First-principles data

BiSbTe3 (space group P2/m), Zr on Bi's site; r²SCAN+rVV10 with HSE06 band edges (remark: further charges may be stable); charge-state transition level (+1/0) referenced to the VBM: 0.63 eV; charge-state transition level (+1/0) under the CBM: 0.00 eV
Au3In2Sn (space group P21/m, #11); r2SCAN meta-GGA; L* value: 93; a* value: 0.00; CIELAB b*: 0.00; chroma (C*_ab): 1
C4H9FeN2O2S (space group C2/m); r²SCAN + SOC; m_orb(Fe) for M ∥ [1 0 −0.08]: 0.004 Bohr magnetons; m_orb(Fe) for M ∥ [0.18 0 1]: 0.008 Bohr magnetons
Ba2C6MgN6O6 (space group R-3, #148), conduction electrons; HSE06 + SOC; Seebeck coefficient (1e+18 cm⁻³ doping, 300 K): -647 uV/K; Seebeck coefficient (1e+19 cm⁻³ doping, 300 K): -449 uV/K; Seebeck coefficient (1e+20 cm⁻³ doping, 300 K): -255 uV/K; Seebeck coefficient (1e+21 cm⁻³ doping, 300 K): -92 uV/K
Se3SiY4 (space group Cmmm, #65); r2SCAN meta-GGA; unscreened intraband plasma energy: 4.18 eV; smallest principal value of unscreened ħω_p: 4.03 eV; energy of the lowest plasmon mode: 16.65 eV; solar absorptance α_s (opaque): 57 %; visible light transmittance of a 10 nm film: 54 %; width of the hyperbolic frequency range: 0.00 eV
C6H8AgN3O2 (space group P21, #4), conduction electrons; HSE06 + SOC; maximum power factor divided by relaxation time at 300 K: 6.8 ×10¹⁰ W/(m K² s); maximum power factor divided by relaxation time at 600 K: 11 ×10¹⁰ W/(m K² s); maximum power factor divided by relaxation time at 900 K: 13 ×10¹⁰ W/(m K² s)
GaI5K2 (space group I4mm, #107); r²SCAN+rVV10 shifted to the HSE06 gap; computed excess of the optical onset over the energy gap: 0.24 eV; direct absorption edge (α = 10 μm⁻¹): 2.73 eV; α_dir(589 nm): 0.00 per μm; limiting efficiency of a 0.5-micrometre-thick solar cell based on the direct absorption spectrum: 14.2 %
S3SeTi2 (space group C2/m, #12), same cell size and shape as Zr2S3Se; GW (G0W0 from PBEsol); computed band gap E_g: 1.31 eV